[r²SCAN+rVV10 with HSE06 band edges] SrBiS2F (P4/nmm), S on F's site, in the growth that favours it most (remark: By its imaginary polar vibration the perfect crystal would distort at 0 K, and these numbers are for the undistorted form): ΔE_f(q = +1) with the Fermi energy at the VBM = 1.69 eV, ΔE_f(q = -1) with the Fermi energy at the VBM = 3.95 eV